First-principles data

At the rev-vdW-DF2 level, WSSe (space group P3m1) (+0.75% biaxial strain in the (0001) plane) shows a directional harmonic mean hole mass ⟨1/m_h*⟩⁻¹ of 0.879 m_0, an elastic strain energy of 1.613 meV/atom and a mean biaxial stress (tension positive) of 1.862 GPa. At the SCAN level, CsLaTi2O6 (space group C2/m) (remark: doubtful) shows a directional harmonic mean hole mass ⟨1/m_h*⟩⁻¹ of 1.571 m_0. At the r²SCAN+D3(BJ) level, a 2D sheet of MgVI4 (space group P2/m) (N = 2 layers) shows a directional harmonic mean hole mass ⟨1/m_h*⟩⁻¹ of 2.530 m_0 and a largest local spin magnetic moment μ_spin of 2.796 μ_B. According to r2SCAN, Fr3Cs3H2Br4 (space group C2/m) (remark: doubtful) has a directional harmonic mean hole mass ⟨1/m_h*⟩⁻¹ of 9.136 m_0. According to AM05, Cu3TaSeS2Te (space group Cm) has a directional harmonic mean hole mass ⟨1/m_h*⟩⁻¹ of 0.533 m_0 and an alloy formation enthalpy from the R3m parent compounds Cu3TaS3Te and Cu3TaSe3Te of -0.427 meV/atom. According to PBEsol, Cd2Mg5Te7 (space group R3m) has a directional harmonic mean hole mass ⟨1/m_h*⟩⁻¹ of 0.404 m_0. According to r2SCAN, MgYCuAsP (space group P3m1) ((1,1) superlattice) has a directional harmonic mean hole mass ⟨1/m_h*⟩⁻¹ of 0.348 m_0, a G_VRH of 51.57 GPa, a polycrystalline Young's modulus (Hill) of 129.0 GPa, a C11 of 166.1 GPa, a C12 of 52.36 GPa and a C13 of 50.70 GPa. At the PBEsol level, Na4H4TeSSe2 (space group Cm) shows a directional harmonic mean hole mass ⟨1/m_h*⟩⁻¹ of 1.087 m_0. According to rev-vdW-DF2, Bi3GaS3Te3 (space group Pm) has a directional harmonic mean hole mass ⟨1/m_h*⟩⁻¹ of 0.608 m_0. According to r2SCAN, SrHfGe2O6 (space group F-43m) (lattice parameters set to SrHfPb2O6 values) (remark: doubtful) has a directional harmonic mean hole mass ⟨1/m_h*⟩⁻¹ of 1.508 m_0. According to r2SCAN, Sn2F3Cl (space group Cmcm) (remark: doubtful: two programs disagree under PBEsol) has a directional harmonic mean hole mass ⟨1/m_h*⟩⁻¹ of 1.012 m_0. At the r2SCAN level, In2CS (space group I-42d) (ε = +4.5% along [110], all other strain components zero) shows a directional harmonic mean hole mass ⟨1/m_h*⟩⁻¹ of 0.180 m_0, a median optical transition energy E_med of 4.634 eV, an elastic strain energy of 17.17 meV/atom and an applied uniaxial stress (σ > 0 for tension) of 5.760 GPa. At the rVV10 level, carbon dioxide (space group R-3c) (remark: doubtful) shows a directional harmonic mean hole mass ⟨1/m_h*⟩⁻¹ of 4.527 m_0. At the PBEsol level, SrMgTi2N4 (space group P4mm) shows a directional harmonic mean hole mass ⟨1/m_h*⟩⁻¹ of 0.356 m_0. At the rVV10 level, C6H14P4O4Te2 (space group P-1) ((001)-plane biaxial strain: +2.4%, cell clamped out of plane) (remark: doubtful) shows a directional harmonic mean hole mass ⟨1/m_h*⟩⁻¹ of 2.666 m_0. At the SG4 level, KGeAs (space group R3m) shows a directional harmonic mean hole mass ⟨1/m_h*⟩⁻¹ of 0.272 m_0, a G_VRH of 23.15 GPa, a polycrystalline Young's modulus (Hill) of 56.84 GPa, a C11 of 75.86 GPa and a C12 of 20.59 GPa. According to TM, Ba2Sr2Se3Te (space group I4/mmm) (at 4 gigapascals) has a directional harmonic mean hole mass ⟨1/m_h*⟩⁻¹ of 0.409 m_0.